Computed values

1. Cs$_2$KF$_3$ (I4/mmm, no. 139): HSE06+BSE binding energy of the lowest direct exciton 1.083 eV, energy of the lowest bright exciton 3.536 eV, refractive index at 589 nm with excitons 1.534
2. K$_2$CsAsO$_4$ (I-42m, no. 121), pressurized to 5 GPa: HSE06+BSE binding energy of the lowest direct exciton 1.138 eV, refractive index at 589 nm with excitons 1.759
3. Y$_2$MgO$_4$ (Cmcm, no. 63): HSE06+BSE binding energy of the lowest direct exciton 0.543 eV, refractive index at 589 nm with excitons 2.074
4. AlYO$_3$ (Pmc2$_1$, no. 26): G0W0+BSE binding energy of the lowest direct exciton 0.646 eV, refractive index at 589 nm with excitons 1.968; vs experiment: AlYO3 (Pnma): refractive index 1.97 (mean index)
5. C$_2$Cl$_6$Zn (P2$_1$/c, no. 14), pressurized to 2 GPa: HSE06+BSE binding energy of the lowest direct exciton 1.484 eV, energy of the lowest bright exciton 3.338 eV, refractive index at 589 nm with excitons 1.920
6. SiGe$_3$O$_8$ (P1, no. 1): HSE06+BSE binding energy of the lowest direct exciton 1.286 eV, energy of the lowest bright exciton 5.093 eV, refractive index at 589 nm with excitons 1.654
7. C$_6$H$_5$ClN$_2$ (P-1, no. 2), pressurized to 2 GPa: HSE06+BSE binding energy of the lowest direct exciton 1.044 eV, energy of the lowest bright exciton 2.576 eV
8. TaAgCl$_6$ (R-3, no. 148), ε$_{biax}$ = +0.75% in the (0001) plane: HSE06+BSE binding energy of the lowest direct exciton 0.869 eV, energy of the lowest bright exciton 2.713 eV
9. Sr2HfZrF12 (C222): HSE06+BSE binding energy of the lowest direct exciton 2.504 eV, energy of the lowest bright exciton 6.804 eV, refractive index at 589 nm with excitons 1.607
10. monoclinic CaC$_2$-III: G0W0+BSE binding energy of the lowest direct exciton 0.789 eV, refractive index at 589 nm with excitons 1.988; vs experiment: CaC2 (tetragonal, I4/mmm): refractive index 1.75 (at 589 nm, 298 K)
11. CaS$_2$ (Pna2$_1$, no. 33): HSE06+BSE binding energy of the lowest direct exciton 0.436 eV, refractive index at 589 nm with excitons 2.628
12. AlLaP$_2$O$_6$ (R-3m, no. 166), pressurized to 15 GPa: G0W0+BSE (remark: doubtful) binding energy of the lowest direct exciton 1.159 eV, energy of the lowest bright exciton 4.680 eV, refractive index at 589 nm with excitons 2.103
13. ZrK$_2$F$_6$ (P-62m, no. 189): HSE06+BSE binding energy of the lowest direct exciton 2.808 eV, energy of the lowest bright exciton 7.122 eV, refractive index at 589 nm with excitons 1.599; vs experiment: ZrK2F6 (monoclinic, C2/c): refractive index 1.466 (at 589 nm)
14. CsHF (C2/m, no. 12), uniaxial strain ∥ [100]: -0.75%: HSE06+BSE binding energy of the lowest direct exciton 1.273 eV, energy of the lowest bright exciton 6.044 eV, refractive index at 589 nm with excitons 1.568
15. Sn$_2$ZrSe$_6$ (R-3, no. 148), freestanding sheet, number of layers: 1: HSE06+BSE binding energy of the lowest direct exciton 0.456 eV, energy of the lowest bright exciton 0.932 eV
16. Li$_3$NaCl$_2$I$_2$ (C2, no. 5): HSE06+BSE binding energy of the lowest direct exciton 0.725 eV, energy of the lowest bright exciton 4.452 eV, refractive index at 589 nm with excitons 1.891
17. TiLi$_2$F$_6$ (P-31m, no. 162): HSE06+BSE binding energy of the lowest direct exciton 3.317 eV, energy of the lowest bright exciton 4.456 eV, refractive index at 589 nm with excitons 1.676
18. Sr$_3$Sb$_2$O$_8$ (R-3m, no. 166), ε$_{biax}$ = -2% in the (0001) plane: G0W0+BSE binding energy of the lowest direct exciton 0.831 eV, refractive index at 589 nm with excitons 1.870
19. Li5HCl4 (I4/mmm): G0W0+BSE binding energy of the lowest direct exciton 1.002 eV, energy of the lowest bright exciton 6.373 eV, refractive index at 589 nm with excitons 1.819
20. AgLi$_3$Br$_4$ (I-42m, no. 121): HSE06+BSE binding energy of the lowest direct exciton 0.776 eV, energy of the lowest bright exciton 3.734 eV, refractive index at 589 nm with excitons 1.964
21. double perovskite Ba2YSbO6 (Fm-3m): G0W0+BSE binding energy of the lowest direct exciton 0.683 eV, reflectance at 589 nm 10.95 %, refractive index at 589 nm 1.989
22. K2CaCl4 (C2/m): HSE06+BSE binding energy of the lowest direct exciton 1.079 eV, energy of the lowest bright exciton 5.430 eV, refractive index at 589 nm with excitons 1.755
23. MgSiO$_3$ (Ibam, no. 72): G0W0+BSE binding energy of the lowest direct exciton 1.329 eV, energy of the lowest bright exciton 6.601 eV, refractive index at 589 nm with excitons 1.500; vs experiment: MgSiO3 (enstatite (orthorhombic)): refractive index 1.65 (at 589 nm, single value)
24. Si$_3$TeO$_8$ (C2, no. 5): HSE06+BSE binding energy of the lowest direct exciton 1.667 eV, energy of the lowest bright exciton 3.877 eV, refractive index at 589 nm with excitons 1.768